First-principles data

Within PET-OMat-S+D3(BJ) (machine-learned potential), trigonal SbS in P-3m1, #164 (+2.25% shear strain between [11-20] and [0001]) (remark: without LO-TO splitting) is found to have a highest optical phonon frequency at Γ of 263 cm⁻¹.

Within r²SCAN with the coupling to phonons, orthorhombic Y4BSe3 in Cmmm, #65 is found to have a Sommerfeld constant from r2SCAN with any spin-orbit coupling correction included of 5.75 mJ/(mol K²).

Ni in I4/mmm was studied in r2SCAN, where its ρ × λ (worst axis) equals 5.33 ×10⁻¹⁶ Ω m² and its spin polarisation of the current equals 5 %.

Within r²SCAN + SOC, LaZr2Fe9 in R-3m is found to have a spin-only saturation magnetization μ₀M_s of 1.19 T.

hexagonal calcium iridium silicide (CaIr6Si4) in P-6m2, #187 was studied in r2SCAN, where its mean Bader atomic volume of calcium equals 11.8 Å³, its mean Bader atomic volume of iridium equals 18.8 Å³ and its mean Bader atomic volume of silicon equals 9.1 Å³.

Within r²SCAN+rVV10, monoclinic Ba5Sb2O2 in C2/m, #12 is found to have an electron effective mass at 19° from [101] of 0.53 m_0, an electron effective mass at 13° from [10−1] of 1.0 m_0 and an electron effective mass along b of 4.0 m_0.

rhombohedral lanthanum zirconium fluoride (LaZr3F15) in R3m, #160 was studied in r2SCAN, where its Fröhlich polaron constant α of conduction electrons equals 23.7, its Fröhlich α (holes) equals 20.4 and its averaged LO-phonon energy E_LO equals 48 meV.

Within r²SCAN shifted to the HSE06 gap + SOC, Bi2CuScSe5 in Cmc21 is found to have a refractive index n_a at 589 nm of 4.50, a b-axis refractive index at 589 nm of 4.44 and a refractive index at 589 nm for light polarized along c of 4.04.

Within r²SCAN with HSE06 band edges, Mg on Be's site in Be2PN3 in Cmc21 (in the growth that favours it most) (remark: further charges may be stable) is found to have a formation energy in the +1 charge state with the Fermi level at the valence band maximum of 0.85 eV and a formation energy in the 0 charge state with the Fermi level at the valence band maximum of 1.19 eV.

Within r2SCAN, La3CoIn in P63/mmc is found to have a mean atomic volume of 28.5 Å^3/atom.

Within r2SCAN, orthorhombic yttrium rhenium carbide (Y2ReC2) in Pnma, #62 is found to have a ρ of 7.75 g/cm³, an E_hull (compound itself excluded from the hull) of -52 meV atom⁻¹, a cohesive energy of 6.75 eV/atom and a density of states at the Fermi energy of 0.38 per eV per atom.

La5TiIn2N2 in I4/mmm was studied in SevenNet-0 (machine-learned potential), where its min. optical phonon freq. at Γ (imag. as negative) equals -62.92 cm⁻¹.